Simulation summary

formula & space group & method & remark & result \\
\hline
rhombohedral Hf-Nb-Zn compound HfNb2Zn6 & R-3m, No. 166 & r2SCAN meta-GGA & - & real part ε1 of the complex permittivity for 633 nm light 3.5; dielectric loss factor ε″ at 633 nm wavelength 22 \\
tetragonal Ti-Ta-Ni compound Ti3TaNi2 & P4/mmm, No. 123 & r2SCAN meta-GGA & - & modulus of elasticity in shear 39.7 GPa; Young's modulus 110 GPa; Poisson's ratio (μ) 0.39; mass per unit volume 8.27 g/cm³; incompressibility K 162 GPa; universal anisotropy 3.3 \\
monoclinic Ca8Zn2P (calcium zinc phosphide) & C2/m, No. 12 & r2SCAN meta-GGA & - & μ_0M_s 0.027 T; spin polarisation P(EF) -9 % \\
tetragonal Hg8Cd23ReTe32 (mercury cadmium rhenium telluride) & P-42m, No. 111 & r2SCAN+rVV10 & - & max. atomic moment 2.91 μ_B; μ_0M_s 0.00 T; energetic preference for ferromagnetism over the lowest-lying alternative ordering -8 meV per magnetic atom \\
trigonal TeP2O6F2 & P-3, No. 147 & HSE06+BSE & - & lowest direct exciton binding energy 0.908 eV; lowest optically allowed excitonic transition energy 4.227 eV; 589 nm refractive index with excitonic contributions included 1.918 \\
CaAlGe & P63/mmc & r2SCAN meta-GGA & - & reflectance trough wavelength 410 nm; reflectivity at the dip wavelength 46 % \\
trigonal W2Nb2CN3 & P3m1, No. 156 & r2SCAN meta-GGA & - & calculated band gap 0.00 eV \\
hexagonal Er6MnTe2 (erbium manganese telluride) & P-62m, No. 189 & r2SCAN+rVV10 & - & modulus of elasticity in shear 36.1 GPa; Young's modulus 90.7 GPa; Poisson's ratio (μ) 0.26; mass per unit volume 9.34 g/cm³; incompressibility K 61.3 GPa; universal anisotropy 0.47 \\
hexagonal La-Co-Al compound LaCo2Al & P63/mmc, No. 194 & r2SCAN meta-GGA & - & 400–700 nm absorption cross section per volume of a sphere in water in the small-particle limit 20 μm²/μm³; 700–1350 nm absorption cross section per volume of a sphere in water in the small-particle limit 4.8 μm²/μm³ \\
trigonal V2Zn3Pb3PoO14 & P321, No. 150 & r2SCAN meta-GGA & - & formation energy from the elements -1.73 eV atom⁻¹ \\
C3H6N4O5 & P21/c & r2SCAN+rVV10 & - & hole effective mass at 15° from the c axis 11 m_e; effective hole mass parallel to b 25 m_e; mh at 15° to the (100) plane normal 28 m_e \\
hexagonal BaCo4O7 (barium cobalt oxide) & P63/m, No. 176 & DFT (PBEsol) & not the ground state; doubtful; without LO-TO splitting & ω_max(Γ) 653 cm⁻¹ \\